Mn2TiO4 (manganese orthotitanate) (P4322); r2SCAN+U; vibrational free energy at 50 K 62 meV atom⁻¹; vibrational free energy at 100 K 61 meV atom⁻¹; vibrational free energy at 200 K 52 meV atom⁻¹; vibrational free energy at 298 K 36 meV atom⁻¹; vibrational free energy at 600 K -52 meV atom⁻¹; vibrational free energy at 1000 K -224 meV atom⁻¹
BaZnO2 (barium zincate) (P3121), (0001)-oriented surface; r²SCAN; surface energy 0.9 J/m^2
body-centered cubic vanadium(100)/cubic strontium zirconate (100) stack; r2SCAN+rVV10; d_min (film–substrate) 2.03 Å; interface dipole 1.68 eV
TaCoRuGa (F-43m), 99Ru Mössbauer effect; r²SCAN; Ru Mössbauer isomer shift with respect to ruthenium metal -0.15 mm/s; Mössbauer quadrupole coupling of ruthenium -0.04 mm/s; electric field gradient (EFG) Vzz at ruthenium nuclei -0.55 ×10²¹ V/m²; asymmetry parameter of the electric field gradient at Ru 0.00
Lu2ZrO5 (C2/c); HSE; theoretical band-gap energy 5.9 eV
Ba2IrNSe (P4/mmm); r2SCAN+rVV10; DOS(EF) (with SOC) 0.16 per eV per atom
RbK2Al3F12 (R-3m); r²SCAN; basal-plane hole effective mass 11 m₀; effective hole mass along the crystallographic c axis 16 m₀
Nb6CN5 (Amm2); PET-MAD-S 1.6 (machine-learned potential); lowest Γ-point phonon frequency excluding acoustic modes (imaginary reported as negative) 196.4 cm-1
Au(111) on BaSO4(001) (baryte structure); r2SCAN+rVV10 (remark: this method failed a lab check: a work of adhesion's change between two substrates); interfacial cleavage energy 0.42 J/m^2; work of adhesion Wad (at most 2γ_metal) 0.42 J/m^2; contact angle 131 degrees
Sc3SbTe3 (I4132); r²SCAN; modulus of rigidity (G) 31 GPa; E 75 GPa
Li3AgCl4 (Pmn21); r²SCAN; volume per atom 22 Å^3/atom
SnAsSe3 (P63mc); r2SCAN+rVV10; wavelength of the dip in reflectivity 470 nm; reflectivity at the dip 49 %